Calculated properties

Within PBEsol + spin-orbit coupling, cubic HfGe (Fm-3m) is found to have a highest phonon energy ħω_max of 29 meV.
orthorhombic La4Ga6O15 (Ima2) was studied in r²SCAN (remark: signs depend on the cell's orientation), where its r42 Pockels coefficient equals -2.12 pm/V, its r51 Pockels coefficient equals 0.94 pm/V, its r13 Pockels coefficient equals -0.53 pm/V, its r23 Pockels coefficient equals -0.44 pm/V and its r33 Pockels coefficient equals 0.03 pm/V.
Within r²SCAN, YPtZn (Pnma) is found to have an incompressibility of 113 GPa.
Within r2SCAN+rVV10, a CoSi(111)/NiTe2(0001) stack is found to have an interfacial work of separation of 1.94 J/m², a minimum distance across the interface d_min of 2.47 Å and a work function difference (CoSi minus NiTe2) of 0.36 eV.
Within r2SCAN with HSE06 band edges, an interstitial hydrogen atom in orthorhombic ordered Mg0.75Zn0.25O (Pmmm) is found to have a no. of unpaired electrons for defect charge +1 of 0.00, a no. of unpaired electrons for defect charge 0 of 1 and a no. of unpaired electrons for defect charge -1 of 0.00.
orthorhombic BaCaSn (Pnma) was studied in r²SCAN, where its density equals 4.30 g/cm³, its energy relative to competing phases equals -58 meV atom⁻¹ and its E_coh equals 3.29 eV atom⁻¹.
trigonal NiIrF6 (P-31c) was studied in r2SCAN+U, where its maximum phonon frequency equals 643 cm^-1, its phonon band centre equals 301 cm^-1, its θD (from mean phonon frequency) equals 578 K, its maximum phonon gap width Δω_max equals 27 cm^-1, its zero-point energy equals 56.1 meV atom⁻¹ and its specific heat at constant volume at 298 K equals 0.448 J g⁻¹ K⁻¹.
Within r²SCAN, monoclinic Y2Sc2BCl5 (C2/m) is found to have a mean atoms-in-molecules (AIM) basin volume for Y of 15.7 Å^3, a mean atoms-in-molecules (AIM) basin volume for Sc of 11.5 Å^3, a mean atoms-in-molecules (AIM) basin volume for B of 23.3 Å^3 and a mean atoms-in-molecules (AIM) basin volume for Cl of 30.3 Å^3.